| compound | symmetry | method | result |
|---|---|---|---|
| Ba3SrCu4O6 | P1 | GGA-PBEsol | cell volume V 277.8 Å³; number of atoms in the cell 14 |
| CaLaLiIn | P4/nmm, no. 129 | GGA-PBEsol | conventional cell volume (8 atoms) 226.5 Å³ |
| Hf2TiGeO8 | P2/m, no. 10 | GGA-PBEsol | cell volume (Z = 1) 133.6 Å³ |
| CsBiSTe | R3m | r²SCAN+SOC | cell volume V (hexagonal axes, Z = 3) 432.0 Å³ |